{"compound": "Y3Ga4Ge2", "space_group": "C2/m", "method": "DFT-r2SCAN", "B0 [GPa]": 78}
{"compound": "Ti5Si", "space_group": "R32", "system": "(10-11) facet, outermost layer Ti, subsurface Ti and Ti", "method": "DFT-r2SCAN", "E_vac − EF [eV]": 3.7}